{"formula": "monoclinic AuRh₂Te₄", "sg": "C2/m", "xc": "r2SCAN", "unit cell volume (Z = 2) [Å³]": 340.5, "volume per atom [Å³]": 24.32}
{"formula": "rhombohedral RuIr", "sg": "R-3m", "xc": "r2SCAN", "unit cell volume (hexagonal axes) [Å³]": 83.57, "number of atoms in the cell": 6}
{"formula": "Ga2AsSb", "sg": "I-42d", "xc": "HSE12", "unit cell volume [Å³]": 409.7, "number of formula units Z": 4}
{"formula": "MnPS4", "sg": "P21/m", "xc": "r²SCAN+rVV10", "unit cell volume [Å³]": 253.1, "number of formula units Z": 2}
{"formula": "hexagonal DyFePd₄", "sg": "P-6m2", "xc": "PET-OMat-S (machine-learned potential)", "unit cell volume [Å³]": 106.2, "number of formula units Z": 1, "volume per atom [Å³]": 17.70}
{"formula": "Au4InSn2", "sg": "Pbam", "xc": "MACE-MPA-0 (machine-learned potential)", "remark": "doubtful: it relaxed to a cell whose proportions differ from the given one's by over 8%", "unit cell volume [Å³]": 327.6, "number of formula units Z": 2}
{"formula": "cubic Hf₄C₃N", "sg": "Pm-3m", "xc": "PET-MAD-S 1.6 (machine-learned potential)", "unit cell volume (8 atoms) [Å³]": 98.09}
{"formula": "hexagonal dipotassium diselenide", "sg": "P-6m2", "xc": "PET-MAD-S 1.6 (machine-learned potential)", "unit cell volume [Å³]": 138.3, "number of atoms in the cell": 4}
{"formula": "La32NTe23", "sg": "I-4", "xc": "r²SCAN+rVV10", "unit cell volume [Å³]": 3484, "number of formula units Z": 2}
{"formula": "trigonal HfSiC₂", "sg": "P3m1", "xc": "PBEsol", "unit cell volume [Å³]": 155.4, "number of atoms in the cell": 12}
{"formula": "tetragonal LaRu₂GeSi", "sg": "I4mm", "xc": "r²SCAN+rVV10", "unit cell volume [Å³]": 181.4, "number of atoms in the cell": 10}
{"formula": "rhombohedral indium monoselenide", "sg": "R3m", "xc": "LDA", "unit cell volume (hexagonal axes) [Å³]": 338.4, "number of atoms in the cell": 12}